[r²SCAN+rVV10] MgRu3B4 (P63/m): volume of the conventional unit cell = 161.4 Å³, number of formula units Z = 2
[r²SCAN+D4] AcBr3 (R-3): unit cell volume (hexagonal axes, Z = 6) = 1040 Å³
[DFT-PBEsol] m-HfO2: unit cell volume = 135.4 Å³, number of formula units Z = 4
[DFT-r2SCAN] NaCaBi (P63/mmc): unit-cell volume = 179.3 Å³, number of formula units Z = 2
[DFT-PBEsol] Ca2BiCl (P3m1): unit cell volume (Z = 1) = 136.8 Å³, volume per atom = 34.19 Å³
[DFT-r2SCAN] LaAgFe2O6 (R32): volume of the unit cell (hexagonal axes) = 329.7 Å³, number of formula units Z = 3, volume per atom = 10.99 Å³
[r²SCAN+rVV10] RbLaSnS4 (P21/m): cell volume V = 405.6 Å³, number of formula units Z = 2, volume per atom = 28.97 Å³
[DFT-PBEsol] ScGaMgO4 (R3m): conventional cell volume (hexagonal axes) = 236.1 Å³, number of formula units Z = 3, volume per atom = 11.24 Å³
[PET-OMAD-S (machine-learned potential)] YB2 (I4/mmm): cell volume = 90.21 Å³, number of formula units Z = 2, volume per atom = 15.03 Å³
[DFT-r2SCAN] Sc3GaCN (P-3m1): unit cell volume = 180.6 Å³, number of atoms in the cell = 12
[DFT-r2SCAN] LaGeTeO6 (P312): cell volume V = 123.6 Å³, number of formula units Z = 1
[SevenNet-0 (machine-learned potential)] Ba2BiTaO6 (C2/m): volume of the conventional unit cell (Z = 2) = 324.8 Å³
[PET-OMAD-S (machine-learned potential)] Al7P4Sb3 (R3m): conventional cell volume (hexagonal axes, 42 atoms) = 1001 Å³
[r²SCAN+rVV10] wurtzite MgSe: unit cell volume = 104.2 Å³, number of atoms in the cell = 4
[DFT-PBE] NaSc3HgSbAs3 (R3m): unit cell volume (hexagonal axes) = 782.7 Å³, number of formula units Z = 3, volume per atom = 28.99 Å³
[r²SCAN+rVV10] C10H6F3N (P212121): volume of the unit cell = 797.6 Å³, number of atoms in the cell = 80
[DFT-PBE] HfTa3C4 (C2/m): unit cell volume (Z = 2) = 184.1 Å³
[PET-MAD-S 1.6 (machine-learned potential)] CdAlH5 (Immm): unit cell volume (Z = 2) = 146.7 Å³
[r²SCAN+rVV10] SnGe5 (P-4m2): volume of the conventional unit cell = 294.0 Å³, number of formula units Z = 2, volume per atom = 24.50 Å³
[DFT-PBEsol] Zr2Ti3N5 (C2/m): unit-cell volume = 207.2 Å³, number of formula units Z = 2, volume per atom = 10.36 Å³
[DFT-r2SCAN] Hf2WMo3N6 (P3m1): volume of the unit cell = 127.3 Å³, number of formula units Z = 1, volume per atom = 10.61 Å³
[DFT-PBEsol] Ti3WRu2 (P4/mmm): conventional cell volume (6 atoms) = 87.59 Å³
[DFT-r2SCAN] GeTa2O6 (Pmn21): unit-cell volume = 227.0 Å³, number of formula units Z = 2, volume per atom = 12.61 Å³
[DFT-r2SCAN] Fe4Pt5 (I4/mmm): unit cell volume = 255.6 Å³, number of formula units Z = 2, volume per atom = 14.20 Å³